| compound | symmetry | functional | remark | result |
|---|---|---|---|---|
| Sn7GeO16 | Immm | r2SCAN meta-GGA | - | cell volume 563.0 Å³; number of formula units Z 2 |
| ZB InP | - | HSE06 hybrid DFT | - | volume of the unit cell (Z = 4) 205.8 Å³ |
| TiAl3-type TaNi3 | - | DFT (PBEsol) | - | unit-cell volume 95.21 Å³; number of atoms in the cell 8 |
| Sc6Rh8Pb3 | P4/mmm | r2SCAN meta-GGA | - | conventional cell volume (34 atoms) 611.7 Å³ |
| Y5Rh11Co4C4 | P4/mmm | DFT (PBE) | - | unit cell volume 340.8 Å³; number of atoms in the cell 24; volume per atom 14.20 Å³ |
| TaFePd4 | Cmmm | DFT (PBEsol) | - | cell volume (12 atoms) 172.5 Å³ |
| Sc2IrPdGa4 | Amm2 | r2SCAN meta-GGA | - | unit cell volume 267.5 Å³; number of formula units Z 2; volume per atom 16.72 Å³ |
| NbV3Au4Al4 | C2/m | DFT (PBEsol) | not the ground state | cell volume (24 atoms) 372.3 Å³ |
| TaNi6Ga | P4/mmm | r2SCAN meta-GGA | - | cell volume V 92.08 Å³; number of formula units Z 1; volume per atom 11.51 Å³ |
| HgBiSb | C2/m | r2SCAN meta-GGA | - | unit-cell volume 378.5 Å³; number of atoms in the cell 12 |
| Ti4NbN5 | C2/m | r2SCAN meta-GGA | - | conventional cell volume 194.8 Å³; number of formula units Z 2 |
| ScAl2B5P8 | Cm | r2SCAN meta-GGA | - | conventional cell volume (Z = 2) 478.5 Å³ |
| AuSn2In | I-4m2 | r2SCAN meta-GGA | - | volume of the unit cell (Z = 2) 192.1 Å³ |
| Hf2VS6 | C2/m | PBE+D3(BJ) | - | conventional cell volume 359.5 Å³; number of formula units Z 2 |
| ScPdSb2 | P4/nmm | HSE06 hybrid DFT | - | conventional cell volume (8 atoms) 170.9 Å³; volume per atom 21.36 Å³ |
| Sn2BiSbSe5 | Cm | DFT (PBEsol) | - | volume of the unit cell (Z = 2) 504.5 Å³; volume per atom 28.03 Å³ |
| NiCu2Al | P4/mmm | r2SCAN meta-GGA | - | unit cell volume 46.54 Å³; number of formula units Z 1 |
| Ga5AlP2As4 | R3 | GFN1-xTB (tight binding) | - | volume of the conventional unit cell (hexagonal axes, 36 atoms) 830.2 Å³; volume per atom 23.06 Å³ |
| Mn5RhIr4Pd | P4/nmm | r2SCAN meta-GGA | - | volume of the unit cell 302.3 Å³; number of formula units Z 2 |
| Mg2InN | P63/mmc | r2SCAN+rVV10 | - | unit cell volume 134.4 Å³; number of formula units Z 2 |
| CsCl-type ZnMn | - | vdW-DF | - | unit cell volume (2 atoms) 28.23 Å³ |
| trigonal Te | P3121 | PET-MAD-S 1.6 (machine-learned potential) | - | volume of the conventional unit cell 109.5 Å³; number of atoms in the cell 3; volume per atom 36.52 Å³ |
| Bi4Al5Ir3O18 | P2 | r2SCAN meta-GGA | - | volume of the unit cell (Z = 1) 387.3 Å³; volume per atom 12.91 Å³ |
| ideal beta-cristobalite GeO2 | - | PET-MAD-S 1.6 (machine-learned potential) | - | unit-cell volume (24 atoms) 494.9 Å³ |
| zinc-blende ZnS | F-43m | DFT (PBE) | - | volume of the unit cell 161.4 Å³; number of formula units Z 4 |
| CaY2SnN | P4/mmm | r2SCAN meta-GGA | - | cell volume 111.2 Å³; number of atoms in the cell 5; volume per atom 22.23 Å³ |
| Sr2InSbO6 | C2/m | MACE-MPA-0 (machine-learned potential) | - | unit cell volume (Z = 2) 278.1 Å³ |
| Ca2Ni3Ga5 | Ibam | r2SCAN meta-GGA | - | cell volume V 666.8 Å³; number of atoms in the cell 40 |
| SrCoO6Cl | P312 | PET-OMat-S (machine-learned potential) | - | unit cell volume 108.0 Å³; number of formula units Z 1 |
| RbHg4P2Bi | R-3m | HSE06 hybrid DFT | - | cell volume V (hexagonal axes) 696.8 Å³; number of formula units Z 3; volume per atom 29.03 Å³ |
| Ge4SPoTe2 | Fmm2 | DFT (PBEsol) | - | volume of the unit cell (32 atoms) 818.1 Å³; volume per atom 25.56 Å³ |
| NaLi2F3 | Cmc21 | HSE06 hybrid DFT | - | conventional cell volume (Z = 4) 278.9 Å³ |